First-principles data

| Compound | Space group | Functional | Result |
|---|---|---|---|
| Pd4Se3S5 | P3m1 | HSE06+D3(BJ) | unit-cell volume 203.9 Å³; number of formula units Z 1 |
| full-Heusler MnRh2Sb | Fm-3m | TM | unit-cell volume 242.4 Å³; number of formula units Z 4; volume per atom 15.15 Å³ |
| CsGaF4 | I-4m2, No. 119 | PBE | unit-cell volume (12 atoms) 262.0 Å³ |
| TaInB4 | Pmmm | PBEsol | unit-cell volume 60.56 Å³; number of formula units Z 1 |
| ZnZrN2 | I41/amd | PBEsol | unit-cell volume 182.2 Å³; number of formula units Z 4 |
| titanium phosphide (TiP) | I41md, No. 109 | r2SCAN | unit-cell volume 125.0 Å³; number of formula units Z 4 |
| Nb2VW | Fm-3m | r2SCAN | unit-cell volume (16 atoms) 261.3 Å³ |
| Pb3Si2C3 | Pm, No. 6 | PET-MAD-S 1.6 (machine-learned potential) | unit-cell volume 173.9 Å³; number of formula units Z 1 |
| rubidium ozonide (RbO3) | Amm2, No. 38 | r2SCAN | unit-cell volume 154.6 Å³; number of atoms in the cell 8 |
| As4Te3 | R-3m, No. 166 | r2SCAN+D3(BJ) | unit-cell volume (hexagonal axes) 1083 Å³; number of formula units Z 6 |
| CuPbF6 | P-3, No. 147 | r2SCAN | unit-cell volume (Z = 3) 335.8 Å³; volume per atom 13.99 Å³ |
| RuCoNiAl3 | P4mm | r2SCAN+rVV10 | unit-cell volume (Z = 1) 72.62 Å³; volume per atom 12.10 Å³ |
| NaCaIrH6 | P4/nmm, No. 129 | MACE-MPA-0 (machine-learned potential) | unit-cell volume 192.8 Å³; number of atoms in the cell 18 |
| aluminum (Al) | Fm-3m, No. 225 | PBEsol | unit-cell volume 64.92 Å³; number of atoms in the cell 4; volume per atom 16.23 Å³ |
| Sr2YFeO5 | Cmc21, No. 36 | r2SCAN+U | unit-cell volume 517.7 Å³; number of atoms in the cell 36 |
| Y2Ir6B | Fm-3m, No. 225 | r2SCAN | unit-cell volume (36 atoms) 551.9 Å³; volume per atom 15.33 Å³ |